With DFT-r2SCAN, we obtain for Ra3CaO4 in Cmmm a unit cell volume of 337.2 Å³, a number of formula units Z of 2 and a volume per atom of 21.07 Å³.

With DFT-PBEsol, we obtain for Pb3La6O2 in #139 a unit-cell volume (22 atoms) of 628.2 Å³.

Calculations on ferrous selenide (FeSe) in #129 with rev-vdW-DF2 (remark: not the ground state; doubtful) yield a volume of the conventional unit cell (Z = 2) of 72.57 Å³.

Calculations on CdMgO2 in #166 with DFT-PBEsol yield a conventional cell volume (hexagonal axes) of 134.3 Å³ and a number of formula units Z of 3.

Calculations on ZnCuNi2 in #119 with DFT-r2SCAN yield a volume of the unit cell (Z = 2) of 89.76 Å³.

With SevenNet-l3i5 (machine-learned potential), we obtain for AlCdF5 in #71 a volume of the conventional unit cell of 191.3 Å³ and a number of formula units Z of 2.

With DFT-r2SCAN, we obtain for Ti3B6H in #157 a unit cell volume (10 atoms) of 78.80 Å³.

With PET-OMat-S+D3(BJ) (machine-learned potential), we obtain for KHBr2 in #194 a volume of the conventional unit cell of 287.4 Å³ and a number of atoms in the cell of 8.